DFT results

Q: What does rev-vdW-DF2 give for 12R-lead iodide (R-3m)?
A: The cell volume V (hexagonal axes) is 767.0 Å³, the number of formula units Z is 6 and the volume per atom is 42.61 Å³.

Q: What does MACE-MPA-0 (machine-learned potential) give for Ba2CaTi3O9 (Cmmm)?
A: The conventional cell volume (30 atoms) is 379.7 Å³ and the volume per atom is 12.66 Å³.

Q: What does DFT (r2SCAN) give for Ag$_2$SnSi$_3$As$_6$ (P1)?
A: The unit cell volume is 282.3 Å³, the number of formula units Z is 1 and the volume per atom is 23.52 Å³.

Task: estimate the HSEsol result for Ba3BiO3Br3 (R3m).
Answer: unit cell volume (hexagonal axes) 831.6 Å³ and number of formula units Z 3